Calculated properties

r²SCAN+rVV10 gives Rb6I5Br in C2/m a ΔE_hull of 4 meV atom⁻¹, a cohesive energy of 2.90 eV per atom, a calculated density of 3.60 g/cm³ and a ΔHf (incl. SOC) of -1.740 eV per atom.